Calculations on Ca2MgAu2In3 (Cm) with r2SCAN yield an abs. cross section per particle volume (small sphere in water, 400–700 nm) of 14 μm²/μm³ and an abs. cross section per particle volume (small sphere in water, 700–1350 nm) of 5.6 μm²/μm³.

Calculations on HfTa2N4 (Cmcm, No. 63) with r2SCAN yield an unscreened intraband plasma energy of 3.46 eV, a minimum unscreened plasma energy over polarizations of 2.63 eV, a solar absorptance at zero transmittance of 58 %, a daylight transmittance of a 10 nm film of 55 % and a mean imaginary part of the interband dielectric function from 800 to 2500 nm of 15.

Calculations on Y6BiAs3Se2 (C2/m, No. 12) with r2SCAN+rVV10 yield a DOS(EF) (with SOC) of 0.30 per eV per atom.

With r2SCAN, we obtain for the (110) face of K2LiGaAs2 (Cmce, No. 64) (4.8-Å-thick slab) an E_surf of 0.44 J m-2.

With r2SCAN, we obtain for Y6Ni2Ag (Immm, No. 71) a plasma frequency ωp of 1.55 eV, a √⟨v_F²⟩ of 1.46 ×10⁵ m/s, a figure of merit ρ0λ of 33.1 ×10⁻¹⁶ Ω m², a minimum plasma frequency of 1.27 eV, a largest intraband plasma frequency of 1.78 eV and an electrical resistivity times electron mean free path (ρ·λ) for transport along the best axis of 27.6 ×10⁻¹⁶ Ω m².

Calculations on a neutral Mn-on-Li antisite (Mn_Li) in LiCu3MnSe4 (P-43m, No. 215) (36-atom supercell) with r2SCAN yield a density of states within about 0.4 eV of the Fermi energy of 0.402 states/eV per atom, a spin polarization near EF of 72.21 %, a net magnetic moment of the simulation cell (spin only) of 18 Bohr magnetons and a maximum site-projected spin moment of 4.174 Bohr magnetons.

Calculations on ZrTiPdAu (P4mm, No. 99) with r2SCAN yield a net magnetization of 0.00 μ_B/atom.

With r2SCAN, we obtain for LaMoO4F (P21/c, No. 14) a splitting of the top two valence bands of 0.00 eV.

With MACE-MPA-0 (machine-learned potential), we obtain for YIr2Al3 (P6/mmm, No. 191) a G_Hill of 69.92 GPa, an E_VRH of 178.1 GPa, an elastic constant C11 of 210.5 GPa, an elastic constant C12 of 85.97 GPa, an elastic constant C13 of 84.57 GPa and an elastic constant C33 of 253.3 GPa.

Calculations on CoAl2S4 (Fd-3m) with r2SCAN yield a 3d-projected electron count per Co site in the occupied bands of 7.4, a VBM-referenced center of mass of the occupied Co 3d partial DOS of -2.38 eV, a 3p-projected electron count per Al site in the occupied bands of 1.7, a 3p-projected electron count per S site in the occupied bands of 4.8 and a VBM-referenced center of mass of the occupied S 3p partial DOS of -3.04 eV.

Calculations on NbSn2Se2S4 (C2/m, No. 12) with r2SCAN+D3(BJ)-ATM yield an atomic volume of 23.7 Å3/atom.

With r2SCAN+rVV10, we obtain for non-crystalline 27.4Ga2O3-51SnO2-21.7ZnO (mol%) (remark: a learned potential made the glass) an amorphous limit of thermal conductivity (Cahill–Pohl) at 300 K of 1.0 W/(m·K), a high-temperature amorphous limit of thermal conductivity (Cahill–Pohl) of 1.1 W/(m·K), a vL of 5.35 km s⁻¹ and a transverse acoustic velocity of 2.76 km s⁻¹.